| Crystal | Space group | Functional | Coherence length ξ of the defect-free superconductor from r2SCAN, with any correction for spin-orbit interaction [nm] | r2SCAN λ⟨ω²⟩ with spin-orbit correction where applied [meV²] | r2SCAN logarithmically averaged phonon energy ħω_log, with the spin-orbit coupling correction if any [meV] |
|---|---|---|---|---|---|
| Ca2AuIn8 | P4/mmm | Eliashberg theory (on r2SCAN's linear response, with PBEsol's spin-orbit correction) | 391 | 67 | 7.1 |